{"compound": "MgCr₂Si₂", "space_group": "I4/mmm, tetragonal", "method": "DFT (r2SCAN)", "magnetization M [μB/atom]": 0.00}
{"compound": "Y₄Ir₇Sn₆", "space_group": "Im3̄m, cubic", "system": "119Sn Mössbauer resonance", "method": "DFT (r2SCAN)", "tin isomer shift referenced to SnO₂ or CaSnO₃ [mm/s]": 1.51, "nuclear quadrupole splitting of Sn [mm/s]": -0.06, "tin electric field gradient (Vzz) [×10²¹ V/m²]": 0.74, "electric field gradient asymmetry η at the tin nucleus": 0.00}
{"compound": "33R-carborundum", "system": "under 12 GPa", "experimental value": "SiC (α, wurtzite, P63mc) at ambient pressure: electron mass 0.6 m_e", "method": "DFT (PBEsol)", "electron effective mass m* [m_0]": 0.47}
{"compound": "HfAu₂Zn₈", "space_group": "Immm, orthorhombic", "method": "DFT (r2SCAN)", "DOS at the Fermi level [per eV per atom]": 0.26}
{"compound": "KHgTe", "space_group": "C2/m, monoclinic", "method": "DFT (LDA)", "directionally averaged hole effective mass (harmonic mean) [m_0]": 0.690}
{"compound": "Sr6SnO8", "space_group": "Fm-3m", "system": "at 600 K", "method": "DFT (r2SCAN)", "size of cubic forces relative to harmonic forces in per cent for classical thermal motion": 25, "Γ_4ph as a percentage of Γ_total for heat-carrying phonons": 11, "coherences' conductivity κC as a percentage of total lattice thermal conductivity": 16}
{"compound": "Rb₂TlI₃", "space_group": "Immm, orthorhombic", "method": "TASK", "calculated smallest valence-to-conduction band gap at the same k-point [eV]": 5.098}
{"compound": "MnZrO3", "space_group": "R-3", "method": "r2SCAN+U", "magnitude of the Zr quadrupole coupling constant [MHz]": 29.5, "highest nuclear quadrupole resonance frequency of zirconium [MHz]": 8.84, "oxygen electric field gradient (Vzz) [×10²¹ V/m²]": -2.13, "electric field gradient asymmetry η at the oxygen nucleus": 0.85, "magnitude of the O quadrupole coupling constant [MHz]": 1.32, "highest nuclear quadrupole resonance frequency of oxygen [MHz]": 0.358}
{"compound": "Rb7NbAs4", "space_group": "Pmn21", "method": "r2SCAN+rVV10", "E_hull [meV/atom]": 0.0, "cohesive energy (E_coh) [eV/atom]": 2.67, "D_calc [g/cm3]": 3.87}
{"compound": "UO₂Cl₂ (uranyl dichloride)", "space_group": "Pnma, orthorhombic", "method": "DFT (r2SCAN)", "average on-site force constant of U [N/m]": 670, "average on-site force constant of O [N/m]": 253, "average on-site force constant of Cl [N/m]": 74}
{"compound": "beta-magnesium molybdate", "space_group": "C2/m, monoclinic", "method": "r2SCAN, with faces that a learned potential relaxed and DFT didn't", "E_f (5 nm NP, from slabs relaxed by MLIP, not DFT) [eV/atom]": -2.451}
{"compound": "film of SiC₂N₄ (110) [Pn3̄m] on AlP (110) [F4̄3m]", "method": "r2SCAN+rVV10 with HSE06 band edges", "VBO (film − the substrate) [eV]": -1.38, "CBO (film − the substrate) [eV]": 1.91}
{"compound": "Pb₄SnTeS₄", "space_group": "R3m, rhombohedral", "method": "r2SCAN+rVV10", "Bader volume averaged over Pb sites [Å³]": 24.9, "Bader volume averaged over Sn sites [Å³]": 23.4, "Bader volume averaged over Te sites [Å³]": 37.1, "Bader volume averaged over S sites [Å³]": 28.1}
{"compound": "Li₃LaSm₂Se₆", "space_group": "C2/m, monoclinic", "method": "DFT (r2SCAN)", "remark": "4f levels left out", "E_hull [meV/atom]": 12, "D_calc [g/cm3]": 5.20}
{"compound": "Cd₃PCl₃", "space_group": "P3̄m1, trigonal", "experimental value": "Cd3PCl3 (phase not stated): optical gap 2.7 eV (UV-visible absorption)", "method": "r2SCAN+rVV10", "calculated Eg [eV]": 2.36}
{"compound": "wurtzite indium monophosphide", "space_group": "P6₃mc, hexagonal", "experimental value": "InP (F-43m): refractive index 3.45 (at the band-gap energy)", "method": "r2SCAN with independent particles and HSE06's gap, at long wavelengths", "Δn(ω→0) in the IPA": 0.032, "zero-frequency IPA refractive index n(0)": 2.94}